{"formula": "C3H4N2O2", "sg": "C2/c", "xc": "r2SCAN+rVV10", "unit-cell volume (Z = 8) [Å³]": 741.8}
{"formula": "CuGeAsSe", "sg": "Pca21, no. 29", "xc": "r2SCANh", "unit cell volume [Å³]": 346.2, "number of atoms in the cell": 16, "volume per atom [Å³]": 21.64}
{"formula": "Ta6Cr2FeCo3", "sg": "Immm, no. 71", "xc": "r2SCAN", "volume of the conventional unit cell [Å³]": 346.9, "number of atoms in the cell": 24}
{"formula": "TaNb3N4", "sg": "Cmmm, no. 65", "xc": "PBE", "conventional cell volume [Å³]": 172.7, "number of formula units Z": 2}
{"formula": "CuAgHgSiSe2Te2", "sg": "C2, no. 5", "xc": "PET-OMat-S (machine-learned potential)", "volume of the conventional unit cell [Å³]": 443.4, "number of atoms in the cell": 16}
{"formula": "WZn3As4", "sg": "P-1", "xc": "r2SCAN+rVV10", "unit-cell volume (64 atoms) [Å³]": 1178}
{"formula": "In2O(PO4)", "sg": "P-1, no. 2", "xc": "r2SCAN", "unit cell volume (16 atoms) [Å³]": 200.8}
{"formula": "B2NP", "sg": "I-42d, no. 122", "xc": "GFN1-xTB (tight binding)", "unit-cell volume (16 atoms) [Å³]": 138.9}
{"formula": "YLu3Sb2Se2", "sg": "Cm, no. 8", "xc": "HSE06", "unit cell volume (16 atoms) [Å³]": 408.8, "volume per atom [Å³]": 25.55}
{"formula": "BaSrIrGa", "sg": "R3m, no. 160", "xc": "LDA", "unit-cell volume (hexagonal axes) [Å³]": 388.2, "number of atoms in the cell": 12}
{"formula": "Ba2CoNiSe4", "sg": "P4mm, no. 99", "xc": "SevenNet-l3i5 (machine-learned potential)", "unit cell volume (Z = 1) [Å³]": 197.7}
{"formula": "Mg2ZnCoF8", "sg": "P-1, no. 2", "xc": "SevenNet-0 (machine-learned potential)", "unit-cell volume [Å³]": 141.0, "number of atoms in the cell": 12}
{"formula": "Cs2UO4", "sg": "I4/mmm", "xc": "LDA+SOC", "conventional cell volume [Å³]": 269.8, "number of formula units Z": 2}
{"formula": "wurtzite InP", "sg": "P63mc", "xc": "PET-OMAD-S (machine-learned potential)", "cell volume V (4 atoms) [Å³]": 101.7}
{"formula": "Ti2W", "sg": "I4/mmm, no. 139", "xc": "r2SCAN", "volume of the conventional unit cell (Z = 2) [Å³]": 99.41}
{"formula": "ZrMoWO8", "sg": "Cm", "xc": "MACE-MPA-0 (machine-learned potential)", "remark": "doubtful: it relaxed to a cell whose proportions differ from the given one's by over 8%", "cell volume (Z = 2) [Å³]": 409.8}